Computed values

formula	space group	functional	remark	result
YFe₄Sb₁₂	#204	r²SCAN	-	formation energy relative to the convex hull 88 meV per atom; E_coh 3.21 eV/atom; density of states at the Fermi level 0.22 per eV per atom; Sommerfeld constant without mass enhancement 8.8 mJ/(mol K²); ρ_calc 7.65 g/cm³; ΔEf with SOC -0.074 eV/atom
PdS	P63/mmc	PBEsol+DMFT	-	electronic heat capacity coefficient 2.354 mJ/(mol K²)
Sc₃Cu₂Zn₄	#12	r²SCAN	-	formation energy relative to the convex hull 17 meV per atom; E_coh 3.21 eV/atom; density of states at the Fermi level 0.51 per eV per atom; Sommerfeld constant without mass enhancement 10.71 mJ/(mol K²); ρ_calc 5.87 g/cm³
HgCd₂STe₂	#8	GGA-PBEsol	-	lowest zone-centre optic mode frequency (negative when imaginary) 27.62 cm^-1; mean linear expansion coefficient α at 300 K 3.820 ppm/°C; macroscopic Grüneisen parameter at 300 K 0.415; Cp at 300 K 144.60 J/(mol K); absolute entropy at 298.15 K 278.22 J/(mol K)
pure AuSn	-	r²SCAN	-	ΔV/V on formation from the elements 2.07 %; formation enthalpy -37.2 kJ/mol; energy relative to competing phases -12.4 kJ/mol
Sr₂CaPd₄Ga₃	#115	r²SCAN	-	formation energy relative to the convex hull 50 meV per atom; E_coh 3.78 eV/atom; density of states at the Fermi level 0.53 per eV per atom; Sommerfeld constant without mass enhancement 12.6 mJ/(mol K²); ρ_calc 6.57 g/cm³
HfNbAl	#74	r²SCAN	-	formation energy relative to the convex hull 59 meV per atom; E_coh 5.76 eV/atom; density of states at the Fermi level 0.89 per eV per atom; Sommerfeld constant without mass enhancement 6.33 mJ/(mol K²); ρ_calc 8.77 g/cm³; ΔEf with SOC -0.303 eV/atom
Zr2RuB6	Pbam	r²SCAN	-	formation energy relative to the convex hull 12 meV per atom; E_coh 6.89 eV/atom; density of states at the Fermi level 0.21 per eV per atom; Sommerfeld constant without mass enhancement 4.50 mJ/(mol K²); ρ_calc 6.60 g/cm³
CoIrAl₂	#123	r²SCAN	-	formation energy relative to the convex hull 31 meV per atom; E_coh 5.54 eV/atom; density of states at the Fermi level 0.16 per eV per atom; Sommerfeld constant without mass enhancement 1.52 mJ/(mol K²); ρ_calc 10.01 g/cm³; ΔEf with SOC -0.772 eV/atom
CaRhZn₅	#123	PBEsol+DMFT	-	electronic heat capacity coefficient 7.763 mJ/(mol K²)
Sr₂Pd₂Cd	#71	r2SCAN, harmonic	-	band-edge frequency ratio f_upper/f_lower of the first phononic bandgap calculated with r2SCAN (1 if no gap exists) 1; zero-point energy (r2SCAN) 17.9 meV per atom; S_vib(298 K, r2SCAN) 229.0 J/(mol K)
Sr2Rh3Ir	R-3m	r²SCAN	-	formation energy relative to the convex hull 7 meV per atom; E_coh 4.80 eV/atom; density of states at the Fermi level 0.78 per eV per atom; Sommerfeld constant without mass enhancement 11.10 mJ/(mol K²); ρ_calc 9.86 g/cm³; ΔEf with SOC -0.300 eV/atom
PtRhS₄	#12	r2SCAN+rVV10	-	formation energy relative to the convex hull 59 meV per atom; E_coh 4.50 eV/atom; density of states at the Fermi level 0.27 per eV per atom; Sommerfeld constant without mass enhancement 3.78 mJ/(mol K²); ρ_calc 6.85 g/cm³; ΔEf with SOC -0.459 eV/atom
Pd₂AsSe	#14	r²SCAN	-	formation energy relative to the convex hull 50 meV per atom; E_coh 3.73 eV/atom; density of states at the Fermi level 0.46 per eV per atom; Sommerfeld constant without mass enhancement 4.36 mJ/(mol K²); ρ_calc 8.38 g/cm³
amorphous In41Sn36Ga23 oxide	-	r2SCAN+rVV10	a learned potential made the glass	vibrational entropy at 300 K 2.49 k_B per atom; ZPE 66.0 meV per atom
Sc₂TiGaC	#123	r²SCAN	-	formation energy relative to the convex hull 52 meV per atom; E_coh 5.36 eV/atom; density of states at the Fermi level 0.45 per eV per atom; Sommerfeld constant without mass enhancement 5.30 mJ/(mol K²); ρ_calc 4.41 g/cm³